Within a learned potential (on structures that it relaxed and DFT didn't), NiBi<sub>2</sub>O<sub>4</sub> in P4/ncc (ion: O, by: vacancy, directions: 3) is found to have a 3D percolation barrier for oxygen vacancy hopping, computed with a machine-learning force field (MLFF) of 0.74 eV.